Calculated properties

crystal, symmetry, theory, result
Al3Ag4Ca2, Cmce, r2SCAN meta-GGA, real part of the dielectric constant at a wavelength of 633 nm -16; dielectric loss factor ε″ at 633 nm wavelength 14
MoCr5Ir6, Immm, r2SCAN meta-GGA, maximum spin moment within an atomic sphere 2.74 Bohr magnetons
NiHfC, P-62m, r2SCAN meta-GGA, "unscreened plasma energy of the conduction electrons 1.69 eV; minimum principal-axis bare plasma energy ħω_p,min 1.34 eV; first (lowest) plasmon energy 19.23 eV; total solar absorptance of an opaque surface 52 %; luminous transmittance T_lum for a 10 nm thin film 28 %; spectral width of the hyperbolic regime 0.00 eV"
V2Ni2SrO8, I4_1cd, r2SCAN+U and HSE06, optical permittivity ε_opt 4.19; vibrational part of the static dielectric constant 8.06; refractive index 2.05; optical birefringence 0.022; electronic zero-frequency reflectivity R(0) 0.118; electronic polarisability 19.0 Å³ per formula unit